Calculated properties

Within r2SCAN meta-GGA, LaOSe (I4/mmm, No. 139) is found to have a volume of 21.6 A^3/atom.